Computed values

rock-salt manganese mononitride (MnN)
functional: r2SCAN
phonon entropy at 50 K: 0.8 J/(mol K)
phonon entropy at 100 K: 6.2 J/(mol K)
phonon entropy at 200 K: 22.4 J/(mol K)
phonon entropy at 298 K: 37.2 J/(mol K)
phonon entropy at 600 K: 68.2 J/(mol K)
phonon entropy at 1000 K: 92.8 J/(mol K)

SrCa7Mn5Ti3O23 (P1)
functional: r²SCAN+U
energy above the hull (EAH): 40 meV per atom
electronic density of states at the Fermi level N(EF): 0.04 per eV per atom
bare Sommerfeld coefficient: 3.9 mJ/(mol K²)
calculated density: 4.38 g/cm³

L12 PtPd3 (Pm-3m)
functional: PBEsol+DMFT
electronic heat capacity coefficient: 17.008 mJ/(mol K²)

gold (Au) (R-3m, rhombohedral)
functional: r2SCAN
min. optical phonon freq. at Γ (imag. as negative): 30.03 1/cm
average linear CTE at 300 K: 18.08 ×10⁻⁶ K⁻¹
thermodynamic Grüneisen parameter γth at 300 K: 3.539
heat capacity at 300 K under constant pressure: 26.22 J/(mol K)
entropy at 298.15 K: 50.49 J/(mol K)
experiment: Au (cubic, Fm-3m): standard entropy = 48 J/(mol K) (298.15 K); Au (fcc, Fm-3m): linear thermal expansion coefficient = 14 10⁻⁶/K (298 K), Grüneisen parameter = 2.95 (298 K), heat capacity = 25.4 J/(mol K)

Fr2Pt3O8 (C2/m, monoclinic)
functional: r2SCAN
energy above the hull (EAH): 8 meV per atom
electronic density of states at the Fermi level N(EF): 0.10 per eV per atom
bare Sommerfeld coefficient: 3.2 mJ/(mol K²)
calculated density: 8.34 g/cm³
formation energy E_f calculated with spin–orbit coupling (SOC): -0.882 eV/atom

La3Ag4Sn2Ge2 (Immm)
functional: r2SCAN
energy above the hull (EAH): 0.0 meV per atom
cohesive energy: 4.07 eV/atom
electronic density of states at the Fermi level N(EF): 0.25 per eV per atom
bare Sommerfeld coefficient: 6.5 mJ/(mol K²)
calculated density: 7.83 g/cm³
formation energy E_f calculated with spin–orbit coupling (SOC): -0.656 eV/atom

Ba2Pd3Sn4Ge (P-4m2, tetragonal)
functional: r2SCAN
energy above the hull (EAH): 43 meV per atom
cohesive energy: 3.99 eV/atom
electronic density of states at the Fermi level N(EF): 0.45 per eV per atom
bare Sommerfeld coefficient: 10.6 mJ/(mol K²)
calculated density: 7.59 g/cm³
formation energy E_f calculated with spin–orbit coupling (SOC): -0.658 eV/atom

HfZrPd2Au2In2 (P-4m2, tetragonal)
functional: r2SCAN
energy above the hull (EAH): 68 meV per atom
cohesive energy: 4.61 eV/atom
electronic density of states at the Fermi level N(EF): 0.40 per eV per atom
bare Sommerfeld coefficient: 7.44 mJ/(mol K²)
calculated density: 12.45 g/cm³
formation energy E_f calculated with spin–orbit coupling (SOC): -0.630 eV/atom

La3AgGeS7 (P63)
functional: r2SCAN
phonon entropy at 50 K: 42 J/(mol K)
phonon entropy at 100 K: 131 J/(mol K)
phonon entropy at 200 K: 282 J/(mol K)
phonon entropy at 298 K: 388 J/(mol K)
phonon entropy at 600 K: 588 J/(mol K)
phonon entropy at 1000 K: 738 J/(mol K)

CaMnO(SeO3) (C2, monoclinic)
functional: PET-OMat, harmonic, at constant volume, on a structure that the potential relaxed and DFT didn't
harmonic heat capacity at 298 K by a learned potential: 141.4 J/(mol K)

Sc5YN6 (Pmmm, orthorhombic)
functional: r2SCAN
min. optical phonon freq. at Γ (imag. as negative): 133.6 1/cm
average linear CTE at 300 K: 8.113 ×10⁻⁶ K⁻¹
thermodynamic Grüneisen parameter γth at 300 K: 1.851
heat capacity at 300 K under constant pressure: 234.5 J/(mol K)
entropy at 298.15 K: 200.5 J/(mol K)

CeCrOSe2 (C2/m, monoclinic)
functional: r2SCAN
energy above the hull (EAH): 0.0 meV per atom
cohesive energy: 5.19 eV/atom
electronic density of states at the Fermi level N(EF): 0.45 per eV per atom
bare Sommerfeld coefficient: 5.25 mJ/(mol K²)
calculated density: 6.49 g/cm³

PdCrSe4 (C2/m, monoclinic)
functional: r²SCAN+rVV10
energy above the hull (EAH): 34 meV per atom
cohesive energy: 3.64 eV/atom
electronic density of states at the Fermi level N(EF): 0.40 per eV per atom
bare Sommerfeld coefficient: 5.64 mJ/(mol K²)
calculated density: 6.46 g/cm³

SrAgGe (Imm2)
functional: r2SCAN
energy above the hull (EAH): 4 meV per atom
cohesive energy: 3.35 eV/atom
electronic density of states at the Fermi level N(EF): 0.30 per eV per atom
bare Sommerfeld coefficient: 2.10 mJ/(mol K²)
calculated density: 6.21 g/cm³

NiMnAsO6 (P-31c, trigonal)
functional: r²SCAN+U
energy above the hull (EAH): 84 meV per atom
electronic density of states at the Fermi level N(EF): 0.38 per eV per atom
bare Sommerfeld coefficient: 8.01 mJ/(mol K²)
calculated density: 5.46 g/cm³

amorphous Se0.4Te0.35Ge0.15P0.1
functional: r²SCAN+rVV10
remark: a learned potential made the glass
phonon entropy Sph (T = 300 K): 5.20 k_B per atom
zero-point vibrational energy (ZPVE): 26.0 meV per atom